Simulation summary

- tetragonal TiNi$_{7}$Sb$_{2}$As$_{2}$ (I4/mmm, #139): r²SCAN colour CIELAB (L*) 82, colour CIELAB (a*) 0.00, colour CIELAB (b*) 5, colour CIELAB (C*) 5